Calculated properties

Calculations on orthorhombic Fe2Pd3Ni7 (Cmmm) with HSE06 (remark: another spin order may be lower) yield a total magnetic moment per formula unit of 13.85 μB.

With r²SCAN, we obtain for Na2HgCd3Te5 (P-1) a total magnetic moment per formula unit of 0.00 μB.